Calculated properties

cubic ScNi4Ir [F-43m] | r²SCAN | μ_Sc: -0.14 μB | μ_Ni: 0.60 μB | μ_Ir: 0.44 μB